Simulation summary

Sc2S3 in Cmc21 by HSEsol => unit cell volume (Z = 8) 832.8 Å³